First-principles data

InGa5BSb7 in R3m
functional: PBEsol
softest optical mode frequency at q = 0 (negative if unstable): 24.89 1/cm

orthorhombic Ga4Mg2Sr in Immm
functional: r2SCAN
imaginary part of the dielectric constant due to interband transitions at 3 eV: 17
imaginary part of the dielectric constant due to interband transitions at 5 eV: 5.4

cubic Nb (111) contact to hexagonal BaAgSb (11-20), lattice match 3
functional: r2SCAN+rVV10 with HSE06 band edges
remark: this method failed a lab check: a barrier's change between two metals on one substrate
Schottky barrier height for electrons: 0.368 eV
Schottky barrier height for holes: -0.0131 eV

SrIrPdSn2 in P4/nmm
functional: r2SCAN
shortest Ir–Sn bond length: 2.59 angstrom
shortest Pd–Sn bond length: 2.67 angstrom
shortest Sr–Pd bond length: 3.46 angstrom

orthorhombic Pd3Zr3TiHf2Mg3 in Cmm2
functional: PET-OMat-S (machine-learned potential)
bulk elastic modulus: 78 GPa

orthorhombic ULi2Cl5 in Pmmn
functional: HSE06
calculated direct band gap: 3.06 eV

Li2HfCl6 in P-31m, on the lattice of Li2HfBr6
functional: PET-OMAD-S+D3(BJ) (machine-learned potential)
softest optical mode frequency at q = 0 (negative if unstable): 78.67 1/cm

P-3m1 La2O3(0001) on P63/mmc SrAgP(0001)
functional: r2SCAN+rVV10 with HSE06 band edges
VBO (La2O3 − SrAgP): -4.45 eV
CBO (La2O3 − SrAgP): -0.12 eV

cubic Y4C3 in I-43d, (110) face, terminated by half a plane of Y, with Y beneath
functional: r2SCAN
workfunction: 2.91 eV

orthorhombic Na2RbBO3 in Pmmn, Na-site vacancy (V_Na), in the growth environment that most promotes this defect
functional: r2SCAN with HSE06 band edges
remark: further charges may be stable
charge-state 0 formation energy (EF at the VB maximum): 0.83 eV
charge-state -1 formation energy (EF at the VB maximum): 2.23 eV

orthorhombic CoIrMoW in Pmmm
functional: SevenNet-l3i5 (machine-learned potential)
bulk elastic modulus: 291 GPa

rhombohedral AgLaO3 in R-3c
functional: HSE06
maximum absolute local magnetic moment on Ag (atomic-sphere integration): 0.54 μB